Computed values

* Mo4SSe7 in No. 156: PBE+D3(BJ) cell volume 232.9 Å³, number of formula units Z 1
* NaICl2 in P63/mmc: PBEsol cell volume (8 atoms) 255.3 Å³
* LiNbO3-type MgO3Si: rigid-ion Morse (force field) cell volume (hexagonal axes) 266.9 Å³, number of atoms in the cell 30
* CaPtSb in Pnma: r2SCAN cell volume 267.8 Å³, number of formula units Z 4